Computed values

We ran r²SCAN+D4 on NSe2Br3 (space group Fmm2, #42) and found that its cell volume (24 atoms) is 707.5 Å³ and its volume per atom is 29.48 Å³.

We ran r²SCAN+rVV10 on Hf2PNSe (space group R3m, #160) and found that its cell volume (hexagonal axes) is 537.9 Å³ and its number of formula units Z is 6.

We ran DFT-r2SCAN on HfGeTe (space group P4/nmm, #129) and found that its cell volume is 128.5 Å³ and its number of formula units Z is 2.

When CoNiVSi3 (space group I2_12_12_1, #24) is calculated with r²SCAN+rVV10, the cell volume (24 atoms) is 309.6 Å³ and the volume per atom is 12.90 Å³.

When AuCu3-type YTl3 is calculated with DFT-r2SCAN, the cell volume is 105.9 Å³, the number of formula units Z is 1 and the volume per atom is 26.46 Å³.

We ran DFT (LDA) on CsTlCu2Cl4 (space group I222, #23) and found that its cell volume is 425.5 Å³, its number of atoms in the cell is 16 and its volume per atom is 26.59 Å³.

We ran r²SCAN+rVV10 on Ga2AlPSe3 (space group Cm, #8) and found that its cell volume is 324.7 Å³ and its number of formula units Z is 2.

When CsCl-type CsBr (space group Pm-3m, #221) is calculated with DFT-PBE, the cell volume (2 atoms) is 84.74 Å³ and the volume per atom is 42.37 Å³.

We ran MACE-MPA-0 (machine-learned potential) on MgAlPO5 (space group P21/c) and found that its cell volume (Z = 4) is 411.1 Å³.

We ran DFT-PBEsol on Au6GaSb (space group Pmm2, #25) and found that its cell volume is 143.7 Å³ and its number of atoms in the cell is 8.

When Ni2RhO6 (space group P4_2/mnm, #136) is calculated with DFT-r2SCAN, the cell volume is 167.8 Å³ and the number of formula units Z is 2.

When Zr2TlN MAX phase is calculated with DFT-r2SCAN, the cell volume (8 atoms) is 141.5 Å³.

When Cr2N (space group P6_3/mmc, #194) is calculated with PET-MAD-S 1.6 (machine-learned potential), the cell volume (6 atoms) is 54.61 Å³ and the volume per atom is 9.102 Å³.

When Bi5SiS5 (space group C2/m) is calculated with DFT-r2SCAN, the cell volume is 587.8 Å³ and the number of atoms in the cell is 22.

We ran r²SCAN+rVV10 on PbInF7 (space group P-1, #2) and found that its cell volume (18 atoms) is 242.1 Å³ and its volume per atom is 13.45 Å³.

When MgLu2S3 (space group P-3m1, #164) is calculated with DFT-PBEsol, the cell volume is 110.4 Å³, the number of formula units Z is 1 and the volume per atom is 18.40 Å³.

We ran PET-OMat-S (machine-learned potential) on C5Ge4Si3 (space group P3m1, #156) and found that its cell volume (12 atoms) is 156.2 Å³.

When Au is calculated with r²SCAN+D3(BJ), the cell volume is 68.98 Å³ and the number of atoms in the cell is 4.

We ran PET-OMat-S+D3(BJ) (machine-learned potential) on In3Ga2AlP6 (space group P3m1) and found that its cell volume (12 atoms) is 273.9 Å³.

We ran PET-MAD-S 1.6 (machine-learned potential) on NaBiW2O8 (space group C2/m, #12) and found that its cell volume is 639.2 Å³ and its number of atoms in the cell is 48.

We ran r²SCAN+U on Na5Co2F12 (space group R3, #146) and found that its cell volume (hexagonal axes, Z = 3) is 750.7 Å³.

When ordered Ga0.625Al0.375N (space group P3m1, #156) is calculated with DFT-PBEsol, the cell volume (16 atoms) is 176.5 Å³ and the volume per atom is 11.03 Å³.

We ran DFT-r2SCAN on SrPdGa2 (space group R-3m) and found that its cell volume (hexagonal axes) is 271.1 Å³, its number of atoms in the cell is 12 and its volume per atom is 22.59 Å³.

When Re2Ti2S3Te5 (space group P3m1, #156) is calculated with rVV10, the cell volume is 289.6 Å³ and the number of atoms in the cell is 12.